Simulation summary

Compound, Space group, Method, Remark, Result
AlGaIn3P5, Imm2, GGA-PBEsol, -, cell volume 464.3 Å³; number of formula units Z 2; volume per atom 23.22 Å³
Au4Mn, I4/m, LDA, doubtful: it relaxed to a cell whose proportions differ from the given one's by over 8%, cell volume 160.9 Å³; number of formula units Z 2; volume per atom 16.09 Å³
Be3HgS2Te2, R3m, GGA-PBEsol, -, cell volume (hexagonal axes) 500.3 Å³; number of formula units Z 3
CaMgSe2, P-4m2, r²SCAN, -, cell volume 122.2 Å³; number of formula units Z 1
Ir2S3 (iridium(III) sulfide), Pbcn, vdW-DF3-opt2, -, cell volume (Z = 4) 316.4 Å³
Nb2V3W3, Cmmm, r²SCAN, -, cell volume (Z = 2) 247.0 Å³
As4CaY5, P-3m1, r²SCAN, -, cell volume 283.1 Å³; number of formula units Z 1
BeS5Zn4, R3m, r²SCAN, -, "cell volume (hexagonal axes, Z = 3) 556.7 Å³; volume per atom 18.56 Å³"
AgCsHgTe2, Cmme, r²SCAN+rVV10, -, cell volume 720.0 Å³; number of atoms in the cell 20; volume per atom 36.00 Å³
monoclinic magnesium tungstate, -, rVV10, -, cell volume (Z = 2) 135.4 Å³; volume per atom 11.28 Å³
Ge2La3Ni2, Immm, r²SCAN, -, cell volume (14 atoms) 331.9 Å³
B3P2N, Cmc21, GFN1-xTB (tight binding), -, cell volume 236.3 Å³; number of atoms in the cell 24
FeRbS4V, I-4, r²SCAN, -, cell volume 363.9 Å³; number of formula units Z 2
Co4Fe4Mn, I4/mmm, MEAM (force field), -, cell volume 207.7 Å³; number of formula units Z 2
Fe6NbPb6, P6/mmm, SevenNet-0 (machine-learned potential), -, cell volume 243.1 Å³; number of atoms in the cell 13; volume per atom 18.70 Å³
ordered Ga0.75In0.25P, Cm, GGA-PBE, -, cell volume (16 atoms) 355.4 Å³